First-principles data

Formula, Space group, Theory, Result
Al5O6(BO3), Cmc21, B3LYP, unit cell volume 664.2 Å³; number of atoms in the cell 60
monoclinic Zr₃Nb₂N₅, "C2/m, No. 12", DFT (PBEsol), unit cell volume 225.3 Å³; number of atoms in the cell 20; volume per atom 11.26 Å³